Computed values

We ran GGA-PBEsol on Mg6CuGa (space group Amm2) and found that its cell volume V is 309.8 Å³ and its number of atoms in the cell is 16.

We ran r²SCAN on LiMgIn2 (space group P4/mmm, #123) and found that its cell volume V is 85.72 Å³, its number of atoms in the cell is 4 and its volume per atom is 21.43 Å³.

We ran r2SCAN+rVV10 on V3PdSb3 (space group P21/c, #14) and found that its cell volume V is 1081 Å³ and its number of formula units Z is 8.

When Cs2KGa3F12 (space group R-3m, #166) is calculated with r²SCAN, the cell volume V (hexagonal axes, Z = 3) is 873.7 Å³.

We ran r2SCAN+rVV10 on SrPuBr6 (space group R-3, #148) and found that its cell volume V (hexagonal axes, Z = 3) is 835.7 Å³.

When CaFe2SiP (space group I4mm) is calculated with GGA-PBEsol, the cell volume V is 142.2 Å³, the number of atoms in the cell is 10 and the volume per atom is 14.22 Å³.

When CaHf(BO3)2 (space group R-3, #148) is calculated with r²SCAN, the cell volume V (hexagonal axes) is 337.2 Å³ and the number of atoms in the cell is 30.

When CdBe3S3Se (space group Pmm2) is calculated with mBEEF, the cell volume V (Z = 1) is 139.8 Å³.

When Ru2CuAl3 (space group P4/mmm, #123) is calculated with GGA-PBEsol, the cell volume V (Z = 1) is 78.64 Å³.

When Ba2CaRuS6 (space group I4/m) is calculated with r²SCAN, the cell volume V (20 atoms) is 480.4 Å³ and the volume per atom is 24.02 Å³.

We ran PET-OMat-S (machine-learned potential) on Y3Sc3GaN7 (space group R3m, #160) and found that its cell volume V (hexagonal axes, 42 atoms) is 530.3 Å³ and its volume per atom is 12.63 Å³.

When ReSTe (space group R3m, #160) is calculated with r2SCAN+D3(BJ), the cell volume V (hexagonal axes, Z = 3) is 185.6 Å³ and the volume per atom is 20.63 Å³.

When L12-ordered CoPt3 is calculated with AM05, the cell volume V (Z = 1) is 55.70 Å³.

When K5AuP2 (space group P63/mmc, #194) is calculated with r2SCAN+rVV10, the cell volume V is 505.8 Å³ and the number of atoms in the cell is 16.

We ran LC-ωPBE on Al2O3 (space group P63/mmc, #194) and found that its cell volume V is 89.74 Å³, its number of atoms in the cell is 10 and its volume per atom is 8.974 Å³.

When SrGaSn (space group P3m1, #156) is calculated with LDA, the cell volume V (3 atoms) is 80.25 Å³.